Calculated properties

According to r²SCAN+rVV10, IrInSe3 (space group R-3) has an E_hull of 63 meV/atom, an atomization energy per atom of 4.13 eV atom⁻¹, a ρ of 7.40 g/cc and an E_form (SOC) of -0.459 eV atom⁻¹.
According to r²SCAN+rVV10, Cs2KCuCl6 (space group Fm-3m) has an E_hull of 21 meV/atom, an atomization energy per atom of 3.13 eV atom⁻¹ and a ρ of 3.30 g/cc.
At the r²SCAN+U level, CoPbHBP2O9 (space group P-1) shows an E_hull of 0.0 meV/atom, a ρ of 4.73 g/cc and an E_form (SOC) of -2.153 eV atom⁻¹.
At the r2SCAN level, SrGa2S4 (strontium gallium sulfide) (space group I422) shows an E_hull of 33 meV/atom, an atomization energy per atom of 4.10 eV atom⁻¹ and a ρ of 3.54 g/cc.
At the r²SCAN+U level, V2CoRaNa2O8 (space group P-3) shows an E_hull of 0.0 meV/atom, a ρ of 4.89 g/cc and an E_form (SOC) of -2.433 eV atom⁻¹.
According to r²SCAN+rVV10, OsLa6SrI12 (space group R-3) has an E_hull of 0.0 meV/atom, an atomization energy per atom of 4.26 eV atom⁻¹, a ρ of 5.18 g/cc and an E_form (SOC) of -1.573 eV atom⁻¹.
At the r²SCAN+rVV10 level, AsSBr (space group P21/c) shows an E_hull of 0.0 meV/atom, an atomization energy per atom of 2.86 eV atom⁻¹ and a ρ of 3.98 g/cc.
At the r²SCAN+U+rVV10 level, CuSb2F12 (space group P-1) shows an E_hull of 0.0 meV/atom, a ρ of 4.67 g/cc and an E_form (SOC) of -2.350 eV atom⁻¹.
According to r2SCAN, SrTi2F10 (space group C2/c) has an E_hull of 20 meV/atom, an atomization energy per atom of 5.32 eV atom⁻¹ and a ρ of 3.71 g/cc.
According to r²SCAN+rVV10, SnAgYCl6 (space group P-31c) has an E_hull of 37 meV/atom, an atomization energy per atom of 3.82 eV atom⁻¹, a ρ of 3.56 g/cc and an E_form (SOC) of -1.716 eV atom⁻¹.
According to r²SCAN+U, NiSO4 (space group Pnma) has an E_hull of 8 meV/atom and a ρ of 3.89 g/cc. Experiment gives NiSO4 (orthorhombic, Cmcm) a density of 4.01 g/cm³ (298 K).
According to r²SCAN+rVV10, C10H12ClF6N4OPPtS (space group P-1) has an E_hull of 243 meV/atom, an atomization energy per atom of 4.63 eV atom⁻¹, a ρ of 2.52 g/cc and an E_form (SOC) of -0.669 eV atom⁻¹.